GaVF3 (Pm-3m) was studied in r2SCAN+U, where its total magnetization equals 0.00 μB per formula unit.
Within HSE06, LuZnBiO (P4/nmm) is found to have a magnetic moment per formula unit of 0.00 μB.
Within r2SCAN, rhombohedral La6Rh3Pd (R3) is found to have a net moment of 0.00 μB/formula unit.
Within PBEsol+U, dittmarite-type KH2MnPO5 (remark: not the ground state) is found to have a magnetic moment of 5.00 μB/formula unit.
orthorhombic Pd2Mn2PtNi2 (Amm2) was studied in PBEsol (remark: not the ground state), where its net moment equals 9.50 μB/formula unit.
Within r2SCAN, tetragonal Sc4HfTaCo6 (I4/mmm) (remark: another spin order may be lower) is found to have a net moment of 3.43 μB/formula unit.
Within BLYP, cubic CaSrRu2O6 (Fm-3m) (remark: another spin order may be lower) is found to have a net moment per formula unit of 3.42 μB.
trigonal Pb7Th3Si6O25 (P3) was studied in r2SCAN, where its total magnetic moment equals 0.00 μB per formula unit.
Th4Pa3Ru3 (P63mc) was studied in LDA, where its total magnetic moment equals 0.00 μB/formula unit.
Within r2SCAN, orthorhombic EuIrGa (Pnma) is found to have a net moment per formula unit of 6.94 μB.
trigonal Hg3CdS4 (P3121) was studied in r2SCAN, where its total magnetization per formula unit equals 0.00 μ_B.
monoclinic Rb2K2V2O5 (P21/c) was studied in PBE+U, where its net magnetic moment equals 0.00 μB/formula unit.